First-principles data

monoclinic barium neptunium vanadium oxide Ba3Np2VO9 [Cc] by r2SCAN+U -> net magnetic moment μ 0.07 Bohr magnetons per atom
Ag2S3 [R-3m], at 7.5 GPa by LDA -> mean density of states in a window of roughly ±0.2 eV centred on E_F 0.407 states/eV per atom
Ti2ZnSn [P4/mmm] by HSE06 -> Θ_D (elastic) 357.9 K
orthorhombic Zr2Fe intermetallic [Pnma] by r²SCAN -> N_4d(E_F) of Zr in states/(eV·Zr atom) 0.69, N_3d(E_F) of Fe in states/(eV·Fe atom) 0.72